{"formula": "CaPd2Zn4", "sg": "P4_2/mnm", "xc": "DFT-r2SCAN", "energy above hull (E_hull) [meV per atom]": 17, "cohesive energy E_c [eV/atom]": 2.82, "electronic DOS g(E_F) [per eV per atom]": 0.31, "unenhanced Sommerfeld coefficient γ [mJ/(mol K²)]": 5.11, "D_calc [g/cm3]": 7.27}
{"formula": "Mg4Pd2Ag3", "sg": "P-3m1", "xc": "DFT-r2SCAN", "energy above hull (E_hull) [meV per atom]": 38, "cohesive energy E_c [eV/atom]": 3.01, "electronic DOS g(E_F) [per eV per atom]": 0.33, "unenhanced Sommerfeld coefficient γ [mJ/(mol K²)]": 6.93, "D_calc [g/cm3]": 6.91}
{"formula": "NiPd5", "sg": "P4/mmm", "xc": "DFT-r2SCAN", "energy above hull (E_hull) [meV per atom]": 2, "cohesive energy E_c [eV/atom]": 4.21, "electronic DOS g(E_F) [per eV per atom]": 1.11, "unenhanced Sommerfeld coefficient γ [mJ/(mol K²)]": 15.78, "D_calc [g/cm3]": 11.44}
{"formula": "ScRh6Si4", "sg": "P-6m2", "xc": "DFT-r2SCAN", "energy above hull (E_hull) [meV per atom]": 0.0, "cohesive energy E_c [eV/atom]": 6.03, "electronic DOS g(E_F) [per eV per atom]": 0.33, "unenhanced Sommerfeld coefficient γ [mJ/(mol K²)]": 8.6, "D_calc [g/cm3]": 8.31}
{"formula": "Pm5Co2O12", "sg": "C2/m", "xc": "r²SCAN+U", "energy above hull (E_hull) [meV per atom]": 52, "electronic DOS g(E_F) [per eV per atom]": 0.31, "unenhanced Sommerfeld coefficient γ [mJ/(mol K²)]": 14.1, "D_calc [g/cm3]": 6.65, "net magnetic moment excluding 4f moments [μB per formula unit]": 3}
{"formula": "BaTb2Mn2O7", "sg": "C2/m", "xc": "r²SCAN+U", "energy above hull (E_hull) [meV per atom]": 14, "electronic DOS g(E_F) [per eV per atom]": 0.09, "unenhanced Sommerfeld coefficient γ [mJ/(mol K²)]": 2.4, "D_calc [g/cm3]": 7.38, "net magnetic moment excluding 4f moments [μB per formula unit]": 8}
{"formula": "Ag7Sn", "sg": "Fm-3m", "xc": "DFT-r2SCAN", "energy above hull (E_hull) [meV per atom]": 12, "cohesive energy E_c [eV/atom]": 2.91, "electronic DOS g(E_F) [per eV per atom]": 0.21, "unenhanced Sommerfeld coefficient γ [mJ/(mol K²)]": 3.92, "D_calc [g/cm3]": 10.09, "formation enthalpy with spin-orbit coupling [eV/atom]": 0.013}
{"formula": "Fe3Ni2", "sg": "P4/mmm", "xc": "DFT-r2SCAN", "energy above hull (E_hull) [meV per atom]": 18, "cohesive energy E_c [eV/atom]": 4.73, "electronic DOS g(E_F) [per eV per atom]": 0.67, "unenhanced Sommerfeld coefficient γ [mJ/(mol K²)]": 7.90, "D_calc [g/cm3]": 8.36}
{"formula": "ordered RhSn0.25Si0.75", "sg": "Pm", "xc": "DFT-r2SCAN", "energy above hull (E_hull) [meV per atom]": 95, "cohesive energy E_c [eV/atom]": 5.56, "electronic DOS g(E_F) [per eV per atom]": 0.45, "unenhanced Sommerfeld coefficient γ [mJ/(mol K²)]": 2.10, "D_calc [g/cm3]": 8.51, "formation enthalpy with spin-orbit coupling [eV/atom]": -0.676}
{"formula": "HgZrS2", "sg": "P2/m", "xc": "r²SCAN+rVV10", "energy above hull (E_hull) [meV per atom]": 46, "cohesive energy E_c [eV/atom]": 4.52, "electronic DOS g(E_F) [per eV per atom]": 0.22, "unenhanced Sommerfeld coefficient γ [mJ/(mol K²)]": 2.04, "D_calc [g/cm3]": 5.90, "formation enthalpy with spin-orbit coupling [eV/atom]": -1.284}
{"formula": "K6TcAs4", "sg": "P6_3mc", "xc": "r²SCAN+rVV10", "energy above hull (E_hull) [meV per atom]": 6, "cohesive energy E_c [eV/atom]": 2.72, "electronic DOS g(E_F) [per eV per atom]": 0.52, "unenhanced Sommerfeld coefficient γ [mJ/(mol K²)]": 13.4, "D_calc [g/cm3]": 2.91}
{"formula": "Yb3YS6", "sg": "P21/m", "xc": "DFT-r2SCAN", "energy above hull (E_hull) [meV per atom]": 57, "cohesive energy E_c [eV/atom]": 4.90, "electronic DOS g(E_F) [per eV per atom]": 0.54, "unenhanced Sommerfeld coefficient γ [mJ/(mol K²)]": 12.8, "D_calc [g/cm3]": 5.90, "formation enthalpy with spin-orbit coupling [eV/atom]": -2.140}